DFT results

monoclinic calcium pentafluoroaluminate (space group P21/c), hole-type charge carriers | HSE06 + SOC (remark: The holes are so heavy that they may hop rather than move in bands, which the calculation assumes) | highest power factor over relaxation time (300 K) 7.8 ×10¹⁰ W/(m K² s) | highest power factor over relaxation time (600 K) 7.3 ×10¹⁰ W/(m K² s) | highest power factor over relaxation time (900 K) 5.9 ×10¹⁰ W/(m K² s)
orthorhombic nickel palladium selenide NiPdSe2 (space group Pnnm) | vdW-DF2 (remark: doubtful: it includes the strain energy of another functional's geometry) | formation energy 0.06 eV/atom
Ag2CdSnS4 (space group Pmn21), holes | r2SCAN + SOC (remark: The undoped crystal's own electrons and holes change the coefficient by 10 μV/K or more up to 10¹⁹ per cm³ at 900 K, and the second set's often at heavier doping and lower temperature too. Those values hang on the gap, and on giving electrons and holes the same relaxation time. r2SCAN usually makes a gap too narrow. HSE06 gives these bands a gap of 1.41 eV) | Seebeck coefficient at 300 K (doping 1e+18 per cm³) 504 μV/K | Seebeck coefficient at 300 K (doping 1e+19 per cm³) 309 μV/K | Seebeck coefficient at 300 K (doping 1e+20 per cm³) 139 μV/K | Seebeck coefficient at 300 K (doping 1e+21 per cm³) 60 μV/K
trigonal cesium palladium iridium oxide Cs2PdIrO6 (space group P-3m1), 193Ir Mössbauer spectrum | r²SCAN | isomer shift against Ir metal (Ir) 0.89 mm/s
monoclinic C16H14Cl2CuN4S2 (space group P21/c) | r2SCAN+rVV10 | elastic constant (C44) 4.2 GPa | elastic constant (C55) 3.8 GPa | elastic constant (C66) 5.8 GPa | elastic constant (C15) 1.4 GPa | elastic constant (C25) 3.3 GPa | elastic constant (C35) -2.1 GPa
Lu2Se3 (space group P-1) | HSE | calculated band gap 2.39 eV
Fe5Ga3Ge2 (space group Cmcm) | r2SCAN, quasi-harmonic to first order | mean linear thermal expansion at 300 K by r2SCAN 14.4 10⁻⁶/K | mean linear thermal expansion from 300 to 1000 K by r2SCAN 15.0 10⁻⁶/K | mean Grüneisen parameter at 300 K by r2SCAN 1.81 | thermal pressure coefficient at 300 K by r2SCAN 5.12 MPa/K
tetragonal ordered Cu2Cd0.5Zn0.5SnS4 (space group P-42m), Sb dopant on a Sn site (SbSn), Wyck. 1d, x/a = 0.5, y/b = 0.5, z/c = 0 | r2SCAN with HSE06 band edges | zero phonon line (hole capture at charge 0) 0.69 eV | relaxation energy (hole capture at charge 0) 0.16 eV | mean phonon energy (hole capture at charge 0) 28 meV | lower bound on the Huang Rhys factor (hole capture at charge 0) 5.5 | classical barrier to nonradiative capture (hole capture at charge 0) 0.46 eV | emission peak if radiative (hole capture at charge 0) 0.54 eV
amorphous Al64Hf36 oxynitride with 31% N | r2SCAN with HSE06's shift (remark: a learned potential made the glass) | calculated Tauc gap 4.192 eV | refractive index at 633 nm 2.030
LiY2Sn6 (space group Cmmm) | Eliashberg theory (on r2SCAN's linear response, with PBEsol's spin-orbit correction) | Sommerfeld coefficient γ in r2SCAN, with any correction for spin-orbit coupling 7.16 mJ/(mol K²) | superconducting temperature by anisotropic Eliashberg theory in r2SCAN, with any correction for spin-orbit coupling 0.2 K | electron-phonon coupling λ 0.38 | superconducting temperature by isotropic Eliashberg theory in r2SCAN, with any correction for spin-orbit coupling 0.0 K | product of λ and the phonons' mean square energy in r2SCAN, with any correction for spin-orbit coupling 66 meV² | logarithmic mean energy of the phonons that couple in r2SCAN, with any correction for spin-orbit coupling 10.8 meV
tetragonal MoSi2(001)/half-Heusler YNiSb(100) stack | r2SCAN+rVV10 (remark: this method failed a lab check: work of separation) | work of separation 2.61 J/m²
orthorhombic ordered In0.25Al0.75P0.75As0.25 (space group Pmm2), +1.5% (001) biaxial strain | HSE | calculated band gap 2.21 eV
rhombohedral rubidium hexafluorobismuthate (space group R-3), conduction-band electrons | HSE06 + SOC | highest power factor over relaxation time (300 K) 4.1 ×10¹⁰ W/(m K² s) | highest power factor over relaxation time (600 K) 10 ×10¹⁰ W/(m K² s) | highest power factor over relaxation time (900 K) 14 ×10¹⁰ W/(m K² s)
delafossite PtCoO2(0001)/cubic YPd3(111) stack | r2SCAN+rVV10 | work of separation 4.89 J/m² | shortest distance across 2.77 Å | contact potential 0.88 eV
rhombohedral CdIn4Sb4Se (space group R3m), hole-type charge carriers | HSE06 + SOC | Seebeck coefficient at 900 K (doping 1e+18 per cm³) -62 μV/K | Seebeck coefficient at 900 K (doping 1e+19 per cm³) 129 μV/K | Seebeck coefficient at 900 K (doping 1e+20 per cm³) 128 μV/K
cubic nickel cobalt chromium sulfide NiCoCr4S8 (space group F-43m) | r²SCAN | mean phonon frequency (Ni) 175 cm-1 | mean phonon frequency (Co) 188 cm-1 | mean phonon frequency (Cr) 232 cm-1 | mean phonon frequency (S) 274 cm-1